Simulation summary

## BaZnO2 in P3121, N on O's site, in the growth that favours it most
r2SCAN with HSE06 band edges results
energy of formation for net charge +3 with the electron chemical potential at the VBM: 0.00 eV
energy of formation for net charge 0 with the electron chemical potential at the VBM: 2.54 eV
energy of formation for net charge -1 with the electron chemical potential at the VBM: 4.75 eV

## monoclinic Sr3CaHf4O12 in #6, vacancy on the Sr sublattice (V_Sr), 1b position, fractional coordinates 0.5, 0.5, 0.44, optimal growth conditions for forming the defect
r2SCAN with HSE06 band edges results
energy of formation for net charge +2 with the electron chemical potential at the VBM: 3.24 eV
energy of formation for net charge +1 with the electron chemical potential at the VBM: 3.54 eV
energy of formation for net charge -1 with the electron chemical potential at the VBM: 4.89 eV
energy of formation for net charge -2 with the electron chemical potential at the VBM: 6.08 eV

## chalcopyrite InAlAs2 in #122, interstitial H (H_i), under the most favorable growth conditions for the defect
r2SCAN+rVV10 with HSE06 band edges results
energy of formation for net charge +1 with the electron chemical potential at the VBM: 1.08 eV
energy of formation for net charge -1 with the electron chemical potential at the VBM: 2.96 eV

## tetragonal CuMg2InS4 in #121, substitutional N impurity at the S site (N_S), under the most favorable growth conditions for the defect
r2SCAN with HSE06 band edges results
remark: further charges may be stable
energy of formation for net charge 0 with the electron chemical potential at the VBM: 2.73 eV
energy of formation for net charge -1 with the electron chemical potential at the VBM: 3.74 eV

## Li3BO3 in P21/c, Ce on Li's site, site 4e at 0.01 0.23 0.48, in the growth that favours it most
r2SCAN with HSE06 band edges results
remark: further charges may be stable
energy of formation for net charge -3 with the electron chemical potential at the VBM: 24.93 eV

## B-Ta2O5 in C2/c, Cr on Ta's site, in the growth that favours it most
r2SCAN with HSE06 band edges results
energy of formation for net charge +1 with the electron chemical potential at the VBM: 0.05 eV
energy of formation for net charge 0 with the electron chemical potential at the VBM: 1.64 eV
energy of formation for net charge -1 with the electron chemical potential at the VBM: 3.68 eV
energy of formation for net charge -2 with the electron chemical potential at the VBM: 5.94 eV

## fresnoite (Ba2TiSi2O8), O self-interstitial (O_i), under the most favorable growth conditions for the defect
r2SCAN with HSE06 band edges results
energy of formation for net charge +2 with the electron chemical potential at the VBM: -1.78 eV
energy of formation for net charge 0 with the electron chemical potential at the VBM: 1.42 eV
energy of formation for net charge -1 with the electron chemical potential at the VBM: 5.55 eV
energy of formation for net charge -2 with the electron chemical potential at the VBM: 8.20 eV

## hexagonal TmAl3C3 in #194, vacancy on the C sublattice (V_C), 4f (1/3, 2/3, z) with z = 0.09, growth limit where the defect's ΔHf is lowest
r2SCAN with HSE06 band edges results
remark: further charges may be stable
energy of formation for net charge +2 with the electron chemical potential at the VBM: -0.27 eV
energy of formation for net charge +1 with the electron chemical potential at the VBM: 0.41 eV
energy of formation for net charge 0 with the electron chemical potential at the VBM: 1.10 eV

## orthorhombic Sr2Al6O11 in #58, Sr self-interstitial (Sr_i), under the most favorable growth conditions for the defect
r2SCAN with HSE06 band edges results
energy of formation for net charge +2 with the electron chemical potential at the VBM: -5.21 eV

## orthorhombic Mg2GaPN4 in #31, vacancy on the Mg sublattice (V_Mg), under the most favorable growth conditions for the defect
r2SCAN with HSE06 band edges results
energy of formation for net charge +4 with the electron chemical potential at the VBM: 4.30 eV
energy of formation for net charge +3 with the electron chemical potential at the VBM: 4.66 eV
energy of formation for net charge +2 with the electron chemical potential at the VBM: 5.01 eV
energy of formation for net charge -1 with the electron chemical potential at the VBM: 6.01 eV
energy of formation for net charge -2 with the electron chemical potential at the VBM: 7.92 eV

## 2H-molybdenum disulfide in #194, substitutional Zr impurity at the Mo site (Zr_Mo), under the most favorable growth conditions for the defect
r2SCAN+rVV10 with HSE06 band edges results
energy of formation for net charge +1 with the electron chemical potential at the VBM: 2.51 eV
energy of formation for net charge 0 with the electron chemical potential at the VBM: 1.65 eV
energy of formation for net charge -1 with the electron chemical potential at the VBM: 2.00 eV
energy of formation for net charge -2 with the electron chemical potential at the VBM: 2.77 eV

## monoclinic Nb2SiTe4 in #14, substitutional As impurity at the Te site (As_Te), site 4e, (x, y, z) = (0.38, 0.52, 0.62), μ limit with the lowest defect E_form
r2SCAN+rVV10 with HSE06 band edges results
energy of formation for net charge +1 with the electron chemical potential at the VBM: 1.05 eV
energy of formation for net charge 0 with the electron chemical potential at the VBM: 0.61 eV
energy of formation for net charge -1 with the electron chemical potential at the VBM: 0.70 eV

## K4GeSe4 in P-43n, F on Se's site, site 24i at 0.1 0.35 0.61, in the growth that favours it most
r2SCAN+rVV10 with HSE06 band edges results
remark: further charges may be stable
energy of formation for net charge +1 with the electron chemical potential at the VBM: -0.32 eV
energy of formation for net charge 0 with the electron chemical potential at the VBM: 1.64 eV
energy of formation for net charge -1 with the electron chemical potential at the VBM: 3.44 eV

## tetragonal Zn2TeSe in #122, substitutional Ni impurity at the Zn site (Ni_Zn), under the most favorable growth conditions for the defect
r2SCAN+rVV10 with HSE06 band edges results
energy of formation for net charge +1 with the electron chemical potential at the VBM: 0.55 eV
energy of formation for net charge 0 with the electron chemical potential at the VBM: 0.68 eV
energy of formation for net charge -1 with the electron chemical potential at the VBM: 2.10 eV
energy of formation for net charge -2 with the electron chemical potential at the VBM: 4.66 eV

## Ba3(AsO4)2 in R-3m, interstitial O, in the growth that favours it most
r2SCAN with HSE06 band edges results
remark: further charges may be stable
energy of formation for net charge +1 with the electron chemical potential at the VBM: 1.16 eV
energy of formation for net charge 0 with the electron chemical potential at the VBM: 2.62 eV
energy of formation for net charge -1 with the electron chemical potential at the VBM: 5.57 eV
energy of formation for net charge -2 with the electron chemical potential at the VBM: 8.68 eV

## CaZn2As2 in P-3m1, interstitial As, in the growth that favours it most
r2SCAN with HSE06 band edges results
energy of formation for net charge +3 with the electron chemical potential at the VBM: 3.37 eV
energy of formation for net charge +2 with the electron chemical potential at the VBM: 3.19 eV
energy of formation for net charge +1 with the electron chemical potential at the VBM: 3.15 eV
energy of formation for net charge 0 with the electron chemical potential at the VBM: 3.22 eV
energy of formation for net charge -1 with the electron chemical potential at the VBM: 3.48 eV

## monoclinic Li5TaO5 in #12, Li-on-Ta antisite defect (Li_Ta), under the most favorable growth conditions for the defect
r2SCAN with HSE06 band edges results
remark: further charges may be stable
energy of formation for net charge -3 with the electron chemical potential at the VBM: 10.42 eV
energy of formation for net charge -4 with the electron chemical potential at the VBM: 13.88 eV

## MgHgTe2 in I-42d, Mn on Mg's site, in the growth that favours it most
r2SCAN+rVV10 with HSE06 band edges results
energy of formation for net charge -1 with the electron chemical potential at the VBM: 2.08 eV

## gamma-silicon nitride, Si self-interstitial (Si_i), under the most favorable growth conditions for the defect
r2SCAN with HSE06 band edges results
energy of formation for net charge +4 with the electron chemical potential at the VBM: -1.49 eV
energy of formation for net charge +2 with the electron chemical potential at the VBM: 3.12 eV
energy of formation for net charge +1 with the electron chemical potential at the VBM: 7.20 eV
energy of formation for net charge 0 with the electron chemical potential at the VBM: 10.87 eV
energy of formation for net charge -1 with the electron chemical potential at the VBM: 15.59 eV

## orthorhombic K2GeAs2 in #72, Ge self-interstitial (Ge_i), under the most favorable growth conditions for the defect
r2SCAN+rVV10 with HSE06 band edges results
energy of formation for net charge +3 with the electron chemical potential at the VBM: 1.38 eV
energy of formation for net charge +2 with the electron chemical potential at the VBM: 0.71 eV
energy of formation for net charge +1 with the electron chemical potential at the VBM: 1.04 eV
energy of formation for net charge 0 with the electron chemical potential at the VBM: 1.70 eV
energy of formation for net charge -1 with the electron chemical potential at the VBM: 2.78 eV
energy of formation for net charge -2 with the electron chemical potential at the VBM: 4.44 eV

## In7GaO12 in C2/c, interstitial O, in the growth that favours it most
r2SCAN with HSE06 band edges results
remark: further charges may be stable
energy of formation for net charge +2 with the electron chemical potential at the VBM: 1.40 eV
energy of formation for net charge +1 with the electron chemical potential at the VBM: 1.90 eV
energy of formation for net charge 0 with the electron chemical potential at the VBM: 2.77 eV
energy of formation for net charge -1 with the electron chemical potential at the VBM: 5.19 eV
energy of formation for net charge -2 with the electron chemical potential at the VBM: 7.51 eV

## chalcopyrite cadmium germanium phosphide in #122, vacancy on the Ge sublattice (V_Ge), under the most favorable growth conditions for the defect
r2SCAN with HSE06 band edges results
remark: further charges may be stable
energy of formation for net charge -3 with the electron chemical potential at the VBM: 6.53 eV
energy of formation for net charge -4 with the electron chemical potential at the VBM: 8.14 eV

## monoclinic strontium thiocyanate in #15, vacancy on the N sublattice (V_N), reservoirs: phases into which the host would decompose
r2SCAN with HSE06 band edges results
remark: further charges may be stable
energy of formation for net charge +1 with the electron chemical potential at the VBM: 1.40 eV
energy of formation for net charge 0 with the electron chemical potential at the VBM: 3.54 eV
energy of formation for net charge -1 with the electron chemical potential at the VBM: 7.05 eV
energy of formation for net charge -2 with the electron chemical potential at the VBM: 10.53 eV
energy of formation for net charge -3 with the electron chemical potential at the VBM: 15.24 eV

## monoclinic GaAl3N4 in #6, substitutional C impurity at the N site (C_N), Wyckoff site 1a, (x, y, z) = (0.39, 0, 1.0), atomic chemical potentials minimizing the defect formation energy
r2SCAN with HSE06 band edges results
energy of formation for net charge 0 with the electron chemical potential at the VBM: 3.49 eV
energy of formation for net charge -1 with the electron chemical potential at the VBM: 5.15 eV